hexagonal SiSn (P63mc)
functional: DFT (PBE)
computed band gap: 0.20 eV